Simulation summary

Ca₂NiRhO₆ [C2/m] / r²SCAN+U / distance to the convex hull: 47 meV per atom / ρ_calc: 4.99 g/cm^3
Cd₃GeSe₂F₆ [C2/m] / r2SCAN / distance to the convex hull: 49 meV per atom / E_coh: 3.41 eV atom⁻¹ / ρ_calc: 5.50 g/cm^3
In₂GaF₅ [I4mm] / r²SCAN+rVV10 / distance to the convex hull: 122 meV per atom / E_coh: 3.89 eV atom⁻¹ / ρ_calc: 4.33 g/cm^3
K₂TlVSe₄ [I4̄2m] / r²SCAN+rVV10 / distance to the convex hull: 19 meV per atom / E_coh: 3.52 eV atom⁻¹ / ρ_calc: 4.57 g/cm^3 / formation energy with SOC: -1.013 eV atom⁻¹
Na2Mn2S3 [C2/c] / r2SCAN / distance to the convex hull: 0.0 meV per atom / E_coh: 3.74 eV atom⁻¹ / ρ_calc: 2.83 g/cm^3
Cs₄Tc₆S₁₃ [C2/c] / r²SCAN+rVV10 / distance to the convex hull: 0.0 meV per atom / E_coh: 4.60 eV atom⁻¹ / ρ_calc: 4.48 g/cm^3
MgP₄ (magnesium tetraphosphide) [P4₁2₁2] / r2SCAN / distance to the convex hull: 0.0 meV per atom / E_coh: 3.45 eV atom⁻¹ / ρ_calc: 2.50 g/cm^3; vs measured: MgP4 (CdP4 type, P21/c): density 2.56 g/cm³ (powder, directly measured density)
ordered VI₀.₅Br₂.₅ [P1] / r²SCAN+U+rVV10 / distance to the convex hull: 41 meV per atom / ρ_calc: 4.38 g/cm^3 / formation energy with SOC: -0.931 eV atom⁻¹
Tl2MnCl2F2 [I4/mmm] / r²SCAN+U+rVV10 / distance to the convex hull: 28 meV per atom / ρ_calc: 6.39 g/cm^3 / formation energy with SOC: -1.843 eV atom⁻¹
Hf(HPO₃)₂ [P3̄m1] / r²SCAN+rVV10 / distance to the convex hull: 0.0 meV per atom / E_coh: 5.59 eV atom⁻¹ / ρ_calc: 4.19 g/cm^3 / formation energy with SOC: -2.355 eV atom⁻¹
CaMoSbO6 [C2/c] / r²SCAN+U / distance to the convex hull: 101 meV per atom / ρ_calc: 4.90 g/cm^3 / formation energy with SOC: -2.208 eV atom⁻¹
Li2PbSiSe4 [Cm] / r2SCAN / distance to the convex hull: 6 meV per atom / E_coh: 3.53 eV atom⁻¹ / ρ_calc: 4.95 g/cm^3 / formation energy with SOC: -0.903 eV atom⁻¹
Ba₃P₂ (barium phosphide) [Ia3̄] / r²SCAN+rVV10 / distance to the convex hull: 65 meV per atom / E_coh: 3.95 eV atom⁻¹ / ρ_calc: 3.75 g/cm^3
Cd₂(CN₂)F₂ [C2/m] / r2SCAN / distance to the convex hull: 36 meV per atom / E_coh: 4.06 eV atom⁻¹ / ρ_calc: 4.95 g/cm^3
Cs₂CaHgSb₂ [Ibam] / r²SCAN+rVV10 / distance to the convex hull: 35 meV per atom / E_coh: 2.41 eV atom⁻¹ / ρ_calc: 5.33 g/cm^3 / formation energy with SOC: -0.730 eV atom⁻¹
CaScBO4 [P21/m] / r2SCAN / distance to the convex hull: 86 meV per atom / E_coh: 6.65 eV atom⁻¹ / ρ_calc: 3.66 g/cm^3
Tl₃OsF₈ [P6₃mc] / r2SCAN / distance to the convex hull: 40 meV per atom / E_coh: 3.77 eV atom⁻¹ / ρ_calc: 7.41 g/cm^3 / formation energy with SOC: -1.945 eV atom⁻¹
Lu₂Mo₃O₁₂ (lutetium molybdate) [P4̄2₁m] / r2SCAN / distance to the convex hull: 13 meV per atom / E_coh: 6.20 eV atom⁻¹ / ρ_calc: 5.00 g/cm^3
LiBaYTe₃ [Cmcm] / r²SCAN+rVV10 / distance to the convex hull: 0.0 meV per atom / E_coh: 4.36 eV atom⁻¹ / ρ_calc: 5.33 g/cm^3 / formation energy with SOC: -1.739 eV atom⁻¹
C30H34O8 [C2] / r²SCAN+rVV10 / distance to the convex hull: 206 meV per atom / E_coh: 4.86 eV atom⁻¹ / ρ_calc: 1.44 g/cm^3
MnTi2S6 [C2/m] / r²SCAN+rVV10 / distance to the convex hull: 23 meV per atom / E_coh: 4.78 eV atom⁻¹ / ρ_calc: 3.26 g/cm^3
Y₃RhO₆ [R3̄] / r2SCAN / distance to the convex hull: 32 meV per atom / E_coh: 6.61 eV atom⁻¹ / ρ_calc: 5.66 g/cm^3
Rb₃CaSn₂Cl₉ [P3̄m1] / r²SCAN+rVV10 / distance to the convex hull: 69 meV per atom / E_coh: 3.50 eV atom⁻¹ / ρ_calc: 2.90 g/cm^3 / formation energy with SOC: -1.936 eV atom⁻¹
BeSn₂Br₆ [C2/c] / r²SCAN+rVV10 / distance to the convex hull: 54 meV per atom / E_coh: 3.07 eV atom⁻¹ / ρ_calc: 4.36 g/cm^3 / formation energy with SOC: -0.871 eV atom⁻¹
Hg₂NpO₄ [P1̄] / r²SCAN+rVV10 / distance to the convex hull: 14 meV per atom / E_coh: 4.37 eV atom⁻¹ / ρ_calc: 10.1 g/cm^3 / formation energy with SOC: -1.861 eV atom⁻¹
NiSc₂NpO₈ [C2/m] / r²SCAN+U / distance to the convex hull: 144 meV per atom / ρ_calc: 5.89 g/cm^3
BaCoUS3 [Cmcm] / r2SCAN / distance to the convex hull: 79 meV per atom / E_coh: 5.21 eV atom⁻¹ / ρ_calc: 6.35 g/cm^3 / formation energy with SOC: -1.693 eV atom⁻¹
La₃Ga₅O₁₂ (lanthanum gallium garnet) [Ia3̄d] / r2SCAN / distance to the convex hull: 0.0 meV per atom / E_coh: 5.75 eV atom⁻¹ / ρ_calc: 6.26 g/cm^3
RbNiCoCl₆ [P312] / r²SCAN+U+rVV10 / distance to the convex hull: 84 meV per atom / ρ_calc: 2.98 g/cm^3
ThPaV2O8 [I-4] / r²SCAN+U / distance to the convex hull: 72 meV per atom / ρ_calc: 7.63 g/cm^3 / formation energy with SOC: -3.318 eV atom⁻¹
La₂Cu₂O₅ [Cc] / r²SCAN+U / distance to the convex hull: 72 meV per atom / ρ_calc: 6.74 g/cm^3
Ni₂GaSeS₂ [P1] / r2SCAN / distance to the convex hull: 54 meV per atom / E_coh: 3.95 eV atom⁻¹ / ρ_calc: 4.89 g/cm^3